CaCN2 (R-3m)
functional: PBE
harmonic mean of the directional hole effective masses: 0.863 m_0

rhombohedral TiSiC2 (#160), under uniaxial strain of -0.8% in the [0001] direction
functional: PBEsol
harmonic mean of the directional hole effective masses: 1.379 m_0
total energy per atom referenced to zero strain: 0.757 meV/atom
applied uniaxial stress (σ > 0 for tension): -2.619 GPa

trigonal ordered In0.5Al0.5N (#156)
functional: PBEsol
harmonic mean of the directional hole effective masses: 0.401 m_0

antifluorite Na2Se
functional: mBJ
harmonic mean of the directional hole effective masses: 1.481 m_0

orthorhombic ordered Sn0.5Si0.5O2 (#22), biaxially strained by -2% in the (001) plane
functional: PBE
remark: doubtful
harmonic mean of the directional hole effective masses: 2.676 m_0

B1 PbSe
functional: WC
harmonic mean of the directional hole effective masses: 0.109 m_0
measured: hole mass 0.34 m_e (halite)

cubic NbFeAs (#216)
functional: LDA
harmonic mean of the directional hole effective masses: 0.879 m_0
shear modulus (VRH average): 107.1 GPa
aggregate Young's modulus Y (VRH): 276.2 GPa
C11: 372.5 GPa
C12: 141.6 GPa

rhombohedral Ca2PI (#166), biaxially strained by -2.4% in the (11-20) plane
functional: mBJ
harmonic mean of the directional hole effective masses: 0.870 m_0

InGaAl2O6 (R3), +0.8% biaxial strain in the (0001) plane
functional: LDA
harmonic mean of the directional hole effective masses: 3.176 m_0

hexagonal ordered W0.5Mo0.5S2 (#187), biaxially strained by +1.5% in the (0001) plane
functional: PBE+D3(BJ)
harmonic mean of the directional hole effective masses: 0.620 m_0
total energy per atom referenced to zero strain: 6.650 meV/atom
mean biaxial stress (tension positive): 4.171 GPa

c-BN, biaxially strained by +1% in the (111) plane
functional: PBEsol
harmonic mean of the directional hole effective masses: 0.518 m_0
shear modulus (VRH average): 375.4 GPa
aggregate Young's modulus Y (VRH): 835.9 GPa
total energy per atom referenced to zero strain: 3.708 meV/atom
mean biaxial stress (tension positive): 10.14 GPa
measured: unstrained BN (cubic (c-BN), F-43m): shear modulus 405 GPa; unstrained BN (cubic, F-43m): Young's modulus 850 GPa (polycrystal, bulk, 100 nm indent depth, nanoindentation)

ScZn2S3F (P-6m2)
functional: PBEsol
harmonic mean of the directional hole effective masses: 0.597 m_0

monoclinic ordered Si0.5Ge0.5 (#15)
functional: PBE
harmonic mean of the directional hole effective masses: 0.138 m_0

InBPSb (R3m), +1.5% biaxial strain in the (0001) plane
functional: PBEsol
harmonic mean of the directional hole effective masses: 0.140 m_0
shear modulus (VRH average): 44.81 GPa
aggregate Young's modulus Y (VRH): 110.7 GPa
C11: 129.1 GPa
C12: 34.03 GPa

InAl2As3 (I-4m2)
functional: r2SCAN+D3(BJ)
harmonic mean of the directional hole effective masses: 0.209 m_0

ZnSiN2 (P3m1), +1% biaxial strain in the (10-10) plane
functional: PBEsol
harmonic mean of the directional hole effective masses: 0.601 m_0
shear modulus (VRH average): 94.60 GPa
aggregate Young's modulus Y (VRH): 239.8 GPa
total energy per atom referenced to zero strain: 2.064 meV/atom
mean biaxial stress (tension positive): 3.674 GPa